Calculated properties

* sodium indium tungstate (space group P2/c), at a temperature of 300 K: r2SCAN meta-GGA third- to second-order force ratio F3/F2 in percent at classical thermal displacements 13, 4ph percentage of the scattering rate of heat-carrying modes 4, wave-like tunneling share of κL in percent 11
* AlN (space group R3m), at 300 K: r2SCAN meta-GGA third- to second-order force ratio F3/F2 in percent at classical thermal displacements 12, 4ph percentage of the scattering rate of heat-carrying modes 2, wave-like tunneling share of κL in percent 0.00
* spinel sodium molybdate, at a temperature of 300 K: r2SCAN meta-GGA third- to second-order force ratio F3/F2 in percent at classical thermal displacements 16, 4ph percentage of the scattering rate of heat-carrying modes 13, wave-like tunneling share of κL in percent 12
* Ba4Cu2O7 (space group P2_1/c), at a temperature of 600 K: r2SCAN meta-GGA third- to second-order force ratio F3/F2 in percent at classical thermal displacements 26, 4ph percentage of the scattering rate of heat-carrying modes 10, wave-like tunneling share of κL in percent 18
* Bi2Cu5B4O14 (space group P-1), at a temperature of 300 K: r2SCAN meta-GGA third- to second-order force ratio F3/F2 in percent at classical thermal displacements 14
* Fe3(BO3)2 (space group Pnnm), at a temperature of 600 K: r2SCAN+U third- to second-order force ratio F3/F2 in percent at classical thermal displacements 21, 4ph percentage of the scattering rate of heat-carrying modes 11, wave-like tunneling share of κL in percent 26
* PtGeS (space group Pca2_1), at a temperature of 300 K: r2SCAN meta-GGA third- to second-order force ratio F3/F2 in percent at classical thermal displacements 12, 4ph percentage of the scattering rate of heat-carrying modes 3, wave-like tunneling share of κL in percent 0.00
* MgZrCl6 (space group P-31c), at a temperature of 300 K: r2SCAN+rVV10 third- to second-order force ratio F3/F2 in percent at classical thermal displacements 20, 4ph percentage of the scattering rate of heat-carrying modes 15, wave-like tunneling share of κL in percent 10
* BaZrTeO6 (space group P-31c), at a temperature of 600 K: r2SCAN meta-GGA third- to second-order force ratio F3/F2 in percent at classical thermal displacements 20, 4ph percentage of the scattering rate of heat-carrying modes 14, wave-like tunneling share of κL in percent 17
* Sc2CrTeO8 (space group Cmmm), at a temperature of 300 K: r2SCAN meta-GGA third- to second-order force ratio F3/F2 in percent at classical thermal displacements 14, 4ph percentage of the scattering rate of heat-carrying modes 3, wave-like tunneling share of κL in percent 3
* cadmium hexacyanoruthenate(II) (space group P-31m), at a temperature of 300 K: r2SCAN meta-GGA third- to second-order force ratio F3/F2 in percent at classical thermal displacements 15
* Ca2Sn3O8 (space group P63mc), at 600 K: r2SCAN meta-GGA third- to second-order force ratio F3/F2 in percent at classical thermal displacements 22, 4ph percentage of the scattering rate of heat-carrying modes 9, wave-like tunneling share of κL in percent 18
* MgGaCrS4 (space group Imma), at a temperature of 300 K: r2SCAN meta-GGA third- to second-order force ratio F3/F2 in percent at classical thermal displacements 17, 4ph percentage of the scattering rate of heat-carrying modes 5, wave-like tunneling share of κL in percent 4
* SrCa2Sb2 (space group P-3m1), at a temperature of 600 K: r2SCAN+rVV10 third- to second-order force ratio F3/F2 in percent at classical thermal displacements 27, 4ph percentage of the scattering rate of heat-carrying modes 14, wave-like tunneling share of κL in percent 6
* BaAl2Se4 (space group Cccm), at a temperature of 600 K: r2SCAN+rVV10 third- to second-order force ratio F3/F2 in percent at classical thermal displacements 25, 4ph percentage of the scattering rate of heat-carrying modes 12, wave-like tunneling share of κL in percent 11
* beryllium oxide (space group P6_3/m), at a temperature of 600 K: r2SCAN meta-GGA third- to second-order force ratio F3/F2 in percent at classical thermal displacements 18, 4ph percentage of the scattering rate of heat-carrying modes 8, wave-like tunneling share of κL in percent 3